crystal  symmetry  functional  result
triclinic C8H9NO4S  P-1  r2SCAN+rVV10  zz component of the N electric-field-gradient tensor in its principal axis system -8.89 ×10²¹ V/m²; EFG asymmetry parameter η at the N site 0.48; magnitude of e²qQ/h at the N site 4.39 MHz; highest N NQR frequency 3.83 MHz; zz component of the S electric-field-gradient tensor in its principal axis system 5.69 ×10²¹ V/m²; EFG asymmetry parameter η at the S site 0.27
MgMnV5O12  P1  r2SCAN+U  zz component of the Mg electric-field-gradient tensor in its principal axis system 1.26 ×10²¹ V/m²; EFG asymmetry parameter η at the Mg site 0.53; magnitude of e²qQ/h at the Mg site 6.05 MHz; highest Mg NQR frequency 1.73 MHz; zz component of the Mn electric-field-gradient tensor in its principal axis system -4.21 ×10²¹ V/m²; EFG asymmetry parameter η at the Mn site 0.63
LiEu2RuO6  P21/c  r²SCAN  zz component of the Li electric-field-gradient tensor in its principal axis system -0.10 ×10²¹ V/m²; EFG asymmetry parameter η at the Li site 0.43; magnitude of e²qQ/h at the Li site 0.097 MHz; highest Li NQR frequency 0.050 MHz; zz component of the Ru electric-field-gradient tensor in its principal axis system -2.20 ×10²¹ V/m²; EFG asymmetry parameter η at the Ru site 0.86
orthorhombic GaY6Se4  Cmcm  r2SCAN+rVV10  zz component of the Ga electric-field-gradient tensor in its principal axis system -2.28 ×10²¹ V/m²; EFG asymmetry parameter η at the Ga site 0.60; magnitude of e²qQ/h at the Ga site 9.42 MHz; highest Ga NQR frequency 4.99 MHz
monoclinic UHg2Ag2S6  C2/m  r2SCAN+rVV10  zz component of the Ag electric-field-gradient tensor in its principal axis system 10.8 ×10²¹ V/m²; EFG asymmetry parameter η at the Ag site 0.00
triclinic C27H28AsI2PPd  P1  r2SCAN+rVV10  zz component of the As electric-field-gradient tensor in its principal axis system -9.81 ×10²¹ V/m²; EFG asymmetry parameter η at the As site 0.60; magnitude of e²qQ/h at the As site 73.8 MHz; highest As NQR frequency 39.1 MHz; zz component of the P electric-field-gradient tensor in its principal axis system -5.28 ×10²¹ V/m²; EFG asymmetry parameter η at the P site 0.10
rhombohedral CaInB2O6  R-3  r²SCAN  zz component of the O electric-field-gradient tensor in its principal axis system 4.44 ×10²¹ V/m²; EFG asymmetry parameter η at the O site 0.80; magnitude of e²qQ/h at the O site 2.75 MHz; highest O NQR frequency 0.752 MHz
ScTiTe4  P2/m  r2SCAN+rVV10  zz component of the Sc electric-field-gradient tensor in its principal axis system -1.37 ×10²¹ V/m²; EFG asymmetry parameter η at the Sc site 0.20; magnitude of e²qQ/h at the Sc site 7.29 MHz; highest Sc NQR frequency 1.55 MHz; zz component of the Ti electric-field-gradient tensor in its principal axis system -1.61 ×10²¹ V/m²; EFG asymmetry parameter η at the Ti site 0.28
monoclinic Ba6P2SBr2  C2/m  r2SCAN+rVV10  zz component of the Br electric-field-gradient tensor in its principal axis system -1.26 ×10²¹ V/m²; EFG asymmetry parameter η at the Br site 0.43; magnitude of e²qQ/h at the Br site 9.41 MHz; highest Br NQR frequency 4.85 MHz
monoclinic InAg2Te3  Cc  r2SCAN+rVV10  zz component of the In electric-field-gradient tensor in its principal axis system -3.56 ×10²¹ V/m²; EFG asymmetry parameter η at the In site 0.97; magnitude of e²qQ/h at the In site 66.5 MHz; highest In NQR frequency 10.2 MHz
tetragonal BiYO2F2  P-4m2  r²SCAN  zz component of the Y electric-field-gradient tensor in its principal axis system 0.78 ×10²¹ V/m²; EFG asymmetry parameter η at the Y site 0.00; zz component of the Bi electric-field-gradient tensor in its principal axis system 4.41 ×10²¹ V/m²; EFG asymmetry parameter η at the Bi site 0.00; magnitude of e²qQ/h at the Bi site 45.0 MHz; highest Bi NQR frequency 7.50 MHz
ScMgAl  P63/mmc  r²SCAN  zz component of the Sc electric-field-gradient tensor in its principal axis system -3.74 ×10²¹ V/m²; EFG asymmetry parameter η at the Sc site 0.00; magnitude of e²qQ/h at the Sc site 19.9 MHz; highest Sc NQR frequency 4.27 MHz; zz component of the Mg electric-field-gradient tensor in its principal axis system 1.39 ×10²¹ V/m²; EFG asymmetry parameter η at the Mg site 0.00
trigonal TiZr3Mg2C2  P3m1  r²SCAN  zz component of the Ti electric-field-gradient tensor in its principal axis system 2.72 ×10²¹ V/m²; EFG asymmetry parameter η at the Ti site 0.00; magnitude of e²qQ/h at the Ti site 16.2 MHz; highest Ti NQR frequency 3.48 MHz
monoclinic Mg2Ba3P4  C2/m  r2SCAN+rVV10  zz component of the Mg electric-field-gradient tensor in its principal axis system -0.90 ×10²¹ V/m²; EFG asymmetry parameter η at the Mg site 0.89; magnitude of e²qQ/h at the Mg site 4.33 MHz; highest Mg NQR frequency 1.17 MHz
cubic Ga2Sc6ON  Fm-3m  r²SCAN  zz component of the N electric-field-gradient tensor in its principal axis system 0.00 ×10²¹ V/m²
triclinic WZn2CuO6  P1  r2SCAN+U  zz component of the Cu electric-field-gradient tensor in its principal axis system -14.2 ×10²¹ V/m²; EFG asymmetry parameter η at the Cu site 0.07; magnitude of e²qQ/h at the Cu site 75.6 MHz; highest Cu NQR frequency 37.8 MHz; zz component of the W electric-field-gradient tensor in its principal axis system -25.5 ×10²¹ V/m²; EFG asymmetry parameter η at the W site 0.30
GdCu4Ag  F-43m  r²SCAN  zz component of the Cu electric-field-gradient tensor in its principal axis system -3.95 ×10²¹ V/m²; EFG asymmetry parameter η at the Cu site 0.01; magnitude of e²qQ/h at the Cu site 21.0 MHz; highest Cu NQR frequency 10.5 MHz
monoclinic BiBa4I3  P2/c  r2SCAN+rVV10  zz component of the Bi electric-field-gradient tensor in its principal axis system -4.89 ×10²¹ V/m²; EFG asymmetry parameter η at the Bi site 0.49; magnitude of e²qQ/h at the Bi site 49.9 MHz; highest Bi NQR frequency 8.15 MHz
rhombohedral Sc8CO3N4  R-3m  r²SCAN  zz component of the C electric-field-gradient tensor in its principal axis system -0.19 ×10²¹ V/m²; EFG asymmetry parameter η at the C site 0.00; zz component of the O electric-field-gradient tensor in its principal axis system 1.08 ×10²¹ V/m²; EFG asymmetry parameter η at the O site 0.65; magnitude of e²qQ/h at the O site 0.671 MHz; highest O NQR frequency 0.188 MHz
Y3Cu2In9  Immm  r²SCAN  zz component of the Cu electric-field-gradient tensor in its principal axis system -0.32 ×10²¹ V/m²; EFG asymmetry parameter η at the Cu site 0.80; magnitude of e²qQ/h at the Cu site 1.70 MHz; highest Cu NQR frequency 0.936 MHz
monoclinic C3H7N9O  P2_1/c  r2SCAN+rVV10  zz component of the O electric-field-gradient tensor in its principal axis system 13.8 ×10²¹ V/m²; EFG asymmetry parameter η at the O site 0.40; magnitude of e²qQ/h at the O site 8.55 MHz; highest O NQR frequency 2.49 MHz
cubic ordered Hf0.5Zr0.5Fe2  F-43m  r²SCAN  zz component of the Hf electric-field-gradient tensor in its principal axis system 0.00 ×10²¹ V/m²; zz component of the Zr electric-field-gradient tensor in its principal axis system 0.00 ×10²¹ V/m²; zz component of the Fe electric-field-gradient tensor in its principal axis system -5.18 ×10²¹ V/m²; EFG asymmetry parameter η at the Fe site 0.00
monoclinic BaSnAs2O8  C2/m  r²SCAN  zz component of the As electric-field-gradient tensor in its principal axis system -7.19 ×10²¹ V/m²; EFG asymmetry parameter η at the As site 0.05; magnitude of e²qQ/h at the As site 54.1 MHz; highest As NQR frequency 27.1 MHz
monoclinic NpK3Cs2O6  C2/m  r²SCAN  zz component of the Cs electric-field-gradient tensor in its principal axis system 18.5 ×10²¹ V/m²; EFG asymmetry parameter η at the Cs site 0.29; magnitude of e²qQ/h at the Cs site 1.53 MHz; highest Cs NQR frequency 0.326 MHz; zz component of the Np electric-field-gradient tensor in its principal axis system -7.05 ×10²¹ V/m²; EFG asymmetry parameter η at the Np site 0.32